First-principles data

r2SCAN run on RhClI2, Se-for-I substitution (Se_I) in a sheet, on 1 of 16 sublattice sites finished: EA = 5.2 eV
r2SCAN run on Ag2HgGeS4 in I-42m, self-trapped hole (remark: no self-trapped carrier was found) finished: energy gain upon self-trapping = 0.00 eV
r2SCAN + SOC run on ScZr2TiO in P4/mmm finished: orbital moment per Ti atom (M ∥ c) = -0.012 μ_B
r2SCAN+rVV10 run on La6CoBi2 in Amm2 finished: La 5d projected DOS at the Fermi level (states/eV per La atom) = 0.66, La 4f projected DOS at the Fermi level (states/eV per La atom) = 0.066, Co 3d projected DOS at the Fermi level (states/eV per Co atom) = 0.24, Bi 6s projected DOS at the Fermi level (states/eV per Bi atom) = 0.010, Bi 6p projected DOS at the Fermi level (states/eV per Bi atom) = 0.10